{"compound": "PbSnSeTe", "space_group": "P6₃mc, #186", "method": "r2SCAN+rVV10", "unit cell volume [Å³]": 303.4, "number of atoms in the cell": 8}
{"compound": "VHfB₄", "space_group": "P6/mmm, #191", "method": "r2SCAN meta-GGA", "unit cell volume [Å³]": 52.86, "number of atoms in the cell": 6}
{"compound": "K5LiSb2", "space_group": "R-3m", "method": "HSE06 hybrid DFT", "unit cell volume (hexagonal axes) [Å³]": 915.9, "number of formula units Z": 3}
{"compound": "Zn₂Pd₂Ac", "space_group": "I4/mmm, #139", "method": "r2SCAN meta-GGA", "unit cell volume (Z = 2) [Å³]": 203.7, "volume per atom [Å³]": 20.37}
{"compound": "BiZn(OH)Te₂·3H₂O", "space_group": "Cm, #8", "method": "optB86b-vdW", "unit cell volume (Z = 2) [Å³]": 446.4, "volume per atom [Å³]": 14.88}
{"compound": "NbZr₂HfO₈", "space_group": "Pmm2, #25", "method": "DFT (PBE)", "unit cell volume [Å³]": 135.7, "number of atoms in the cell": 12, "volume per atom [Å³]": 11.31}
{"compound": "RuMnSrP₂", "space_group": "P4/mmm, #123", "method": "r2SCAN meta-GGA", "unit cell volume (20 atoms) [Å³]": 383.8, "volume per atom [Å³]": 19.19}
{"compound": "CuMnO2", "space_group": "P-1", "method": "SevenNet-0 (machine-learned potential)", "unit cell volume (Z = 1) [Å³]": 48.63}
{"compound": "Ca2PdO3", "space_group": "Immm", "method": "LAK", "unit cell volume [Å³]": 163.6, "number of formula units Z": 2}
{"compound": "Cs2PdC2", "space_group": "P-3m1", "method": "PET-OMat-S (machine-learned potential)", "unit cell volume (Z = 1) [Å³]": 151.9}
{"compound": "GeSb2SeTe3", "space_group": "Imm2", "method": "r2SCAN meta-GGA", "unit cell volume [Å³]": 445.2, "number of formula units Z": 2}
{"compound": "GaInLu₂Se₆", "space_group": "P-6m2, #187", "method": "DFT (PBEsol)", "unit cell volume [Å³]": 263.4, "number of atoms in the cell": 10}
{"compound": "quartz-type AlAsO₄", "method": "DFT (PBE)", "unit cell volume [Å³]": 261.7, "number of atoms in the cell": 18}
{"compound": "NiLuGe", "space_group": "Pnma, #62", "method": "r2SCAN meta-GGA", "unit cell volume (Z = 4) [Å³]": 199.2, "volume per atom [Å³]": 16.60}
{"compound": "HfSiO₄", "space_group": "F-43m, #216", "method": "MACE-MPA-0 (machine-learned potential)", "unit cell volume (Z = 4) [Å³]": 561.5}
{"compound": "Al₄Si", "space_group": "I4/m, #87", "method": "r2SCAN meta-GGA", "unit cell volume [Å³]": 154.1, "number of formula units Z": 2, "volume per atom [Å³]": 15.41}
{"compound": "Bi₃Ir₄AsS₄", "space_group": "R3, #146", "method": "r2SCAN meta-GGA", "unit cell volume (hexagonal axes) [Å³]": 682.4, "number of formula units Z": 3, "volume per atom [Å³]": 18.96}
{"compound": "WTiN₃", "space_group": "Cm, #8", "method": "r2SCAN meta-GGA", "unit cell volume [Å³]": 1464, "number of atoms in the cell": 150}
{"compound": "NbSrRbSe₄", "space_group": "P2₁/m, #11", "method": "r2SCAN+rVV10", "unit cell volume [Å³]": 452.5, "number of atoms in the cell": 14}
{"compound": "ZrSc₂CaO₆", "space_group": "R3, #146", "method": "rigid-ion Morse (force field)", "unit cell volume (hexagonal axes, 30 atoms) [Å³]": 378.9}
{"compound": "Cd₄La₄SiGe₃", "space_group": "C2, #5", "method": "DFT (PBEsol)", "unit cell volume [Å³]": 595.2, "number of formula units Z": 2, "volume per atom [Å³]": 24.80}
{"compound": "La2NiGa10", "space_group": "I4/mmm", "method": "r2SCAN meta-GGA", "unit cell volume (Z = 2) [Å³]": 491.9, "volume per atom [Å³]": 18.92}
{"compound": "WMoPbK₂O₈", "space_group": "R3m, #160", "method": "r2SCAN meta-GGA", "unit cell volume (hexagonal axes) [Å³]": 654.7, "number of atoms in the cell": 39}
{"compound": "LiTaTeO6", "space_group": "P-1", "method": "r2SCAN meta-GGA", "unit cell volume (18 atoms) [Å³]": 204.5, "volume per atom [Å³]": 11.36}